{"compound": "orthorhombic GaPt₆Ni₅", "space_group": "Immm", "method": "r²SCAN with spin–orbit coupling", "spin magnetisation [T]": 0.44}
{"compound": "Y3Mn2Co7", "space_group": "R-3m", "method": "DFT (r2SCAN)", "elastic stiffness constant C11 [GPa]": 167, "elastic stiffness constant C12 [GPa]": 97.1, "elastic stiffness constant C13 [GPa]": 81.2, "elastic stiffness constant C33 [GPa]": 214, "elastic stiffness constant C44 [GPa]": 37.6, "elastic stiffness constant C14 [GPa]": 17.0}
{"compound": "amorphous Sr₂₀Ti₂₀O₆₀", "system": "Nb substitutional on Ti, average over sites, Fermi level at the valence band maximum, elemental references bcc Nb and ω-phase Ti", "method": "DFT (r2SCAN)", "remark": "the same calculation in HSE06 failed its lab check; a learned potential made the glass", "formation energy in charge state +1 [eV]": -1.10, "formation energy in charge state 0 [eV]": 2.06, "formation energy in charge state -1 [eV]": 5.61}
{"compound": "hexagonal In₁₂Ag₇Ca₂", "space_group": "P-6", "method": "DFT (r2SCAN)", "dNN(Ag–In) [Å]": 2.75, "dNN(Ca–Ag) [Å]": 3.30}
{"compound": "rhombohedral CrZnF₆", "space_group": "R-3", "method": "r²SCAN+U shifted to the HSE06 gap", "long-wavelength limit of the optical refractive index n∞": 1.65, "high-frequency relative permittivity": 2.72, "refractive index n (λ = 589 nm)": 1.68, "Δn(λ → ∞)": 0.013, "birefringence (λ = 589 nm)": 0.016, "Abbe's number": 24}
{"compound": "hexagonal Ni₃Cs₂S₄", "space_group": "P6₃/mmc", "system": "Ba substitutional on Cs", "method": "r²SCAN+rVV10 with HSE06 band edges", "remark": "further charges may be stable", "unpaired electron number in the q = +1 state": 0.00, "unpaired electron number in the q = 0 state": 1}
{"compound": "tetragonal WOF₄ (tungsten oxytetrafluoride)", "space_group": "I4", "system": "F self-interstitial, in the growth regime where the defect forms most readily", "method": "r²SCAN+rVV10 with HSE06 band edges", "E_f(q = +2, EF = E_VBM) [eV]": -0.35, "E_f(q = +1, EF = E_VBM) [eV]": 1.17, "E_f(q = 0, EF = E_VBM) [eV]": 2.83, "E_f(q = -1, EF = E_VBM) [eV]": 6.17}
{"compound": "trigonal Sn₂Ti₆N", "space_group": "P-3m1", "method": "DFT (r2SCAN)", "shear modulus [GPa]": 43.3, "Young's modulus (Y) [GPa]": 117, "transverse contraction ratio": 0.35, "density ρ [g/cm³]": 6.15, "bulk modulus (K) [GPa]": 131, "A^U": 3.3}
{"compound": "orthorhombic Zn₂PtCa₃", "space_group": "Pnma", "method": "DFT (r2SCAN)", "theoretical band gap [eV]": 0.00}
{"compound": "hexagonal InMg₁₅", "space_group": "P-6m2", "method": "DFT (r2SCAN)", "partial DOS of In 5s states at EF per eV and In atom": 0.086, "partial DOS of In 5p states at EF per eV and In atom": 0.46}
{"compound": "monoclinic ScCoF₅", "space_group": "C2/c", "method": "r²SCAN+U", "electric field gradient (EFG) Vzz at cobalt nuclei [×10²¹ V/m²]": 7.28, "η of the EFG at Co": 0.83, "magnitude of CQ(Co) [MHz]": 73.9, "frequency of the uppermost Co NQR line [MHz]": 14.7, "electric field gradient (EFG) Vzz at scandium nuclei [×10²¹ V/m²]": 4.12, "η of the EFG at Sc": 0.32}
{"compound": "rhombohedral ZnInGaO₄ (indium gallium zinc oxide)", "space_group": "R3m", "system": "Ba substitutional on In", "method": "hybrid DFT (HSE06)", "remark": "further charges may be stable", "PL band width W(300 K) for electron capture by the 0 state [eV]": 0.55}
{"compound": "rhombohedral Be₂BiRbCl₈", "space_group": "R-3", "method": "r²SCAN+rVV10", "dNN(Be–Cl) [Å]": 1.93, "dNN(Bi–Cl) [Å]": 2.73, "dNN(Rb–Cl) [Å]": 3.53}
{"compound": "rhombohedral Zr₇Cu₄S₁₆", "space_group": "R3m", "system": "Zr antisite on the Cu site, 3a site (0, 0, 0.29), most favorable growth conditions for the defect", "method": "r²SCAN with HSE06 band edges", "remark": "further charges may be stable; Its formation energy is below zero at every Fermi level, so either the crystal takes up this defect in bulk, or a competing phase that would limit it isn't listed", "E_f(q = +3, EF = E_VBM) [eV]": -3.44, "E_f(q = +2, EF = E_VBM) [eV]": -2.42, "E_f(q = +1, EF = E_VBM) [eV]": -1.36, "E_f(q = 0, EF = E_VBM) [eV]": -0.28}
{"compound": "monoclinic Zr₂Cu₄Te₅S", "space_group": "Cm", "system": "under biaxial strain of +1.5% in the (001) plane", "method": "DFT (r2SCAN)", "V/N [Å3/atom]": 25.0}
{"compound": "monoclinic UK₂I₂Br₄", "space_group": "C2/m", "method": "hybrid DFT (HSE06)", "max. abs. magnetic moment per U atom (within atomic spheres) [μB]": 1.94}
{"compound": "trigonal ZnMgTe₂", "space_group": "P3m1", "method": "r²SCAN+rVV10", "bulk modulus K [GPa]": 44}
{"compound": "trigonal Hf₄Ge₂CN", "space_group": "P-3m1", "method": "DFT (r2SCAN)", "ħω_p [eV]": 5.45, "root mean square (RMS) electron velocity on the Fermi surface [×10⁵ m/s]": 7.07, "figure of merit ρ0λ [×10⁻¹⁶ Ω m²]": 12.3, "lowest plasma frequency ωp [eV]": 3.96, "largest principal value of ωp [eV]": 6.05, "ρ × λ (best axis) [×10⁻¹⁶ Ω m²]": 10.4}
{"compound": "TaNi4Zn3", "space_group": "P4/mmm", "method": "DFT (r2SCAN)", "ħω_p [eV]": 5.13, "root mean square (RMS) electron velocity on the Fermi surface [×10⁵ m/s]": 5.05, "figure of merit ρ0λ [×10⁻¹⁶ Ω m²]": 10.2, "lowest plasma frequency ωp [eV]": 5.03, "largest principal value of ωp [eV]": 5.32, "ρ × λ (best axis) [×10⁻¹⁶ Ω m²]": 10.0}
{"compound": "hexagonal Cs₃TeSe", "space_group": "P-6", "method": "G0W0 with spin-orbit coupling", "theoretical band gap [eV]": 3.00}
{"compound": "tetragonal In₂Cu₂Ag₂TiZr", "space_group": "P-4m2", "system": "with the lattice vectors of ZrTiPd₂Cu₂In₂", "method": "DFT (PBEsol)", "phonon-limited basal-plane resistivity at room temperature [uOhm cm]": 21.79, "phonon contribution to the c-axis resistivity at room temperature [uOhm cm]": 20.77, "EPC constant λ": 0.313, "electron mean free path (EMFP) at room temperature [nm]": 6.441}
{"compound": "fischesserite (AuAg₃Se₂)", "system": "Sr substitutional on Ag", "method": "r²SCAN with HSE06 band edges", "(0/+) level relative to the valence band maximum [eV]": 0.88, "(0/+) level's depth below the conduction band minimum [eV]": 0.01}
{"compound": "amorphous Zr₁₆.₆₇Si₁₆.₆₇O₆₆.₆₇", "system": "vanadium substitutional on Zr, site-to-site average", "method": "DFT (r2SCAN)", "remark": "the same calculation in HSE06 failed its lab check; a learned potential made the glass", "(0/+) level relative to the valence band maximum [eV]": 1.54, "(-/0) level relative to the valence band maximum [eV]": 2.69, "(2-/-) level relative to the valence band maximum [eV]": 4.14}
{"compound": "monoclinic Pt₂Ca₃As₄", "space_group": "C2/m", "method": "DFT (r2SCAN)", "shear modulus [GPa]": 35.9, "Young's modulus (Y) [GPa]": 93.3, "transverse contraction ratio": 0.30, "density ρ [g/cm³]": 6.89, "bulk modulus (K) [GPa]": 70.0, "A^U": 1.3}
{"compound": "VSn2PtTe8", "space_group": "P-3m1", "method": "PBEsol+DMFT", "remark": "doubtful: the cells may be in different spin or electronic states, so their differences needn't come from the stated change", "max. long-lived d moment (PM state) [μB]": 3.113, "instantaneous d-shell moment (maximum over sites) [μB]": 3.370}
{"compound": "orthorhombic NiZnF₄", "space_group": "Cmmm", "method": "GW (G0W0@r²SCAN)", "theoretical band gap [eV]": 6.91}
{"compound": "orthorhombic Pt₄Sc", "space_group": "Imma", "method": "DFT (r2SCAN)", "ρλ product along the least favorable axis [×10⁻¹⁶ Ω m²]": 24.6}
{"compound": "Ba2SnSbAs", "space_group": "P21/m", "method": "r²SCAN+rVV10", "occupied As 4p band center relative to the valence band maximum [eV]": -1.83}
{"compound": "double perovskite IrNd₂LiO₆", "method": "DFT (r2SCAN)", "shear modulus [GPa]": 56.3, "Young's modulus (Y) [GPa]": 147, "transverse contraction ratio": 0.30, "density ρ [g/cm³]": 8.05, "bulk modulus (K) [GPa]": 121, "A^U": 0.71}
{"compound": "rhombohedral ZrSe₂ (zirconium diselenide)", "space_group": "R-3m", "system": "electrons in the conduction band", "method": "r²SCAN with spin–orbit coupling", "remark": "The undoped crystal's own electrons and holes change the coefficient by 10 μV/K or more up to 10¹⁹ per cm³ at 600 K and up to 10¹⁹ at 900 K, and the second set's often at heavier doping and lower temperature too. Those values hang on the gap, and on giving electrons and holes the same relaxation time. r2SCAN usually makes a gap too narrow. HSE06 gives these bands a gap of 0.71 eV", "Seebeck coefficient at room temperature and a carrier concentration of 1e+18 cm⁻³ [uV/K]": -530, "Seebeck coefficient at room temperature and a carrier concentration of 1e+19 cm⁻³ [uV/K]": -333, "Seebeck coefficient at room temperature and a carrier concentration of 1e+20 cm⁻³ [uV/K]": -153, "Seebeck coefficient at room temperature and a carrier concentration of 1e+21 cm⁻³ [uV/K]": -45}
{"compound": "Fe5Co2Al7", "space_group": "P4/mmm", "method": "DFT (r2SCAN)", "density ρ [g/cm³]": 5.69, "energy relative to competing phases [meV atom⁻¹]": 15, "cohesive energy of the solid [eV atom⁻¹]": 4.45, "DOS at the Fermi level [per eV per atom]": 0.22}
{"compound": "tetragonal Ag₂NaF₄", "space_group": "I4₁/amd", "method": "hybrid DFT (HSE06)", "theoretical Eg (one spin channel) [eV]": 4.06}